Computed values

r2SCAN predicts that Li2TaSbO6 (R3, no. 146) has an in-plane (ab) hole effective mass of 3.2 m_e and a c-axis hole mass m_h,c of 3.5 m_e. r2SCAN gives Y3Ag2In4 (C2/m, no. 12) a modulus of rigidity of 38.7 GPa, a Young's modulus E of 98.0 GPa, a ν of 0.26, a density of 7.18 g/cm3, a bulk modulus of 67.3 GPa and an elastic anisotropy index Aᵁ of 0.24. HSE06 gives CuHgMn2O6 (C2/m, no. 12) (temperature: 300) (remark: without scattering by spins) a BTE-calculated κ_latt in the direction of easiest heat flow at room temperature (DFT-HSE06) of 47.98 W/(m K), a mean lattice contribution to the thermal conductivity at room temperature with all elements monoisotopic (Boltzmann equation, HSE06) of 27.10 W/(m K), a κ_L along a at room temperature (HSE06, BTE) of 17.60 W/(m K), a HSE06 phonon thermal conductivity in the b direction at room temperature from Boltzmann transport theory of 47.98 W/(m K) and a lattice thermal conductivity along the c axis at room temperature (BTE, HSE06) of 9.32 W/(m K). r²SCAN+rVV10 predicts that ordered Mg0.5Hg0.5Se (Cm, no. 8) has a phonon free energy at 50 K of 25 meV/atom, a phonon free energy at 100 K of 17 meV/atom, a phonon free energy at 200 K of -10 meV/atom, a phonon free energy at 298 K of -49 meV/atom, a phonon free energy at 600 K of -210 meV/atom and a phonon free energy at 1000 K of -483 meV/atom. WC predicts that hexagonal La2O3 (P-3m1) (+2.4% shear strain between [0001] and [1-100]) has a strain energy of 2.122 meV/atom and a shear stress component of 1.720 GPa. r²SCAN+rVV10 gives AlHf3S6 (I41/amd) a net spin moment of 0.00 μB/atom. r2SCAN gives RuIn3 (P42/mnm, no. 136) an avg. Bader charge (Ru) of -0.86 e and an avg. Bader charge (In) of 0.29 e. r²SCAN+U predicts that VO (vanadium(II) oxide) (Pmmn, no. 59) has an electric field gradient V_zz at V of 0.44 ×10²¹ V/m², an EFG asymmetry parameter η at the V site of 0.71, a magnitude of the V quadrupole coupling constant of 0.558 MHz, a highest nuclear quadrupole resonance frequency of vanadium of 0.113 MHz, an electric field gradient V_zz at O of -0.42 ×10²¹ V/m² and an EFG asymmetry parameter η at the O site of 0.74. HSE06 predicts that KCa(NH2)3 (010) (P21/c, no. 14) (H-terminated, with KNH3 beneath, from the bulk band edges) has a conduction band minimum below the vacuum level of 0.72 eV. r²SCAN+U gives InGaCrF6 (C2, no. 5) a theoretical bandgap of 2.14 eV. r²SCAN+rVV10 shifted to the HSE06 gap predicts that C18H20Ag2N4O6S2 (P-1) has a refractive index at 589 nm in a direction 28° from the b axis of 1.63, an index of refraction at 589 nm along a principal axis tilted 45° from a of 1.89 and a refractive index n for 589 nm light polarised at 44° to the c axis of 1.92. HSE06 with spin–orbit coupling predicts that electrons as charge carriers in Zr2Ni2AlBi (I-42d, no. 122) has a highest power factor normalised by the relaxation time at room temperature of 12 ×10¹⁰ W/(m K² s), a highest power factor normalised by the relaxation time at 600 K of 31 ×10¹⁰ W/(m K² s) and a highest power factor normalised by the relaxation time at 900 K of 52 ×10¹⁰ W/(m K² s). PBEsol predicts that B4N2PAs (R3m, no. 160) (ε_[11-20] = +0.8%, uniaxial) has a cell volume per atom of 9.2 A^3/atom. HSE06 predicts that O on As's site in YZnAsO (P4/nmm) has a (+/-) thermodynamic transition level above the valence band edge of 0.76 eV and a (+/-) thermodynamic transition level below the conduction band edge of 1.04 eV. r²SCAN+rVV10 gives K2LiNp3S8 (P1) a magnetization of 0.22 T. r²SCAN shifted to the HSE06 gap predicts that CaZr4N6 (Cmcm) has a theoretical absorption onset relative to the band gap of 0.18 eV, a direct absorption edge (α = 10 μm⁻¹) of 2.38 eV, an absorption coefficient at 589 nm from direct transitions of 5.5 per μm and an ideal solar conversion efficiency of a 0.5 micron thick PV cell without phonon-assisted absorption of 25.6 %. r²SCAN+rVV10 predicts that La4SiAs2Se (P2/m) has a mean interband ε″ (800–2500 nm) of 14. r2SCAN predicts that BaAl2PtSi (I4mm, no. 107) (in the BaMg2PtSi lattice) has an e-ph resistivity at room temperature (I ∥ ab) of 30.23 uOhm cm, a c-axis resistivity due to electron-phonon scattering at room temperature of 51.38 uOhm cm, a λ of 0.631 and an electron mean free path at room temperature of 4.837 nm. r²SCAN+U gives Ba2Cu(AsO4)2 (P-1, no. 2) a nearest-neighbour As–O distance of 1.68 Å, a nearest-neighbour Cu–O distance of 1.94 Å and a nearest-neighbour Ba–O distance of 2.73 Å. PBEsol gives SrN2 (strontium pernitride) (C2/c, no. 15) (remark: without LO-TO splitting) a highest-frequency Γ mode without LO–TO splitting of 1587 cm⁻¹. r2SCAN predicts that TiW3 (Fm-3m) has a resistivity temperature coefficient α at room temperature of 0.38 % per K, an electrical resistivity at 77 K of 0.97 uOhm cm, a lowest 8 nm nanowire resistivity among the three axes at room temperature of 16 uOhm cm, a current-weighted average electron MFP ⟨ℓ⟩ at room temperature of 9.4 nm, a Drude relaxation time at room temperature of 12 fs and an electronic contribution to the thermal conductivity at room temperature (Wiedemann–Franz law) of 97 W/(m K). r²SCAN+U+rVV10 predicts that Na2TlMnCl6 (R3, no. 146) has an effective mass of electrons of 2.30 m_e. r²SCAN+rVV10 gives Sr2TiO4(001)/SrCuAs(10-10) a W_sep of 0.73 J/m2, a shortest nearest-neighbor distance across the interface of 1.97 Å and an interface dipole of -1.69 eV. r2SCAN predicts that TiNb2O7 (titanium niobate) (Cm, no. 8) has a max. electronic part of the linear EO coefficient r of 1.18 pm/V.